Formula, Symmetry, Method, Result
A15 V3Pt, Pm-3n, MACE-MPA-0 (machine-learned potential), unit cell volume 111.1 Å³; number of atoms in the cell 8; volume per atom 13.88 Å³
C7H9ClO3, P21, r2SCAN+rVV10, unit cell volume 760.8 Å³; number of atoms in the cell 80; volume per atom 9.510 Å³
ZrCoZn, Imma, r2SCAN, unit-cell volume (Z = 4) 183.5 Å³
Cd3Cu, Pmm2, PBEsol, unit-cell volume 71.69 Å³; number of formula units Z 1